Calculated properties

Calculations on the (110) facet of Sc$_{4}$O$_{5}$ in I4/m (O termination above Sc and O) with DFT (r2SCAN) yield a WF of 3.0 eV.
With DFT (r2SCAN), we obtain for Ca$_{3}$Au$_{4}$Zn$_{4}$ in Immm a spectral reflectance R(λ) at 450 nm of 62 %, a spectral reflectance R(λ) at 550 nm of 75 %, a spectral reflectance R(λ) at 633 nm of 76 % and a spectral reflectance R(λ) at 650 nm of 76 %.
With r2SCAN+rVV10, we obtain for FeMo$_{2}$O$_{8}$(O$_{2}$) in P$\bar{1}$ a shear modulus G of 19.0 GPa, a Young's modulus (Y) of 47.3 GPa, a Poisson's ratio (μ) of 0.24, a mass per unit volume of 3.90 g/cc, a bulk modulus of 20.9 GPa and an A^U of 3.6.
Calculations on La3Ge2Si4 in C2/m with DFT (r2SCAN) yield a La-5d N(E$_{F}$) per eV per La atom of 0.54, a La-4f N(E$_{F}$) per eV per La atom of 0.18, a Ge-4s N(E$_{F}$) per eV per Ge atom of 0.084, a Ge-4p N(E$_{F}$) per eV per Ge atom of 0.30 and a Si-3p N(E$_{F}$) per eV per Si atom of 0.31.
With r2SCAN+U+rVV10, we obtain for Cs$_{2}$AgMoCl$_{6}$ in R$\bar{3}$m an energy above the hull (EAH) of 0.0 meV per atom and a mass per unit volume of 4.02 g/cc.
Calculations on Pd$_{8}$BAs$_{2}$ in C2/m with DFT (r2SCAN) yield a Pd-4d N(E$_{F}$) per eV per Pd atom of 0.27, a B-2p N(E$_{F}$) per eV per B atom of 0.26, an As-4s N(E$_{F}$) per eV per As atom of 0.078 and an As-4p N(E$_{F}$) per eV per As atom of 0.38.
Calculations on YInSe$_{2}$ in R$\bar{3}$m with DFT (PBEsol) (remark: doubtful) yield a static relative permittivity of 28.
With r2SCAN+rVV10, we obtain for Mn(O$_{2}$)F$_{4}$ in P$\bar{1}$ a computed electronic band gap of 0.0 eV.